Simulation summary

strontium selenite (SrSeO₃) [P2₁/m, monoclinic], H at an interstitial site (Hᵢ) by r2SCAN with HSE06 band edges => transition level above valence band (+1/-1) 3.16 eV, transition level below conduction band (+1/-1) 1.99 eV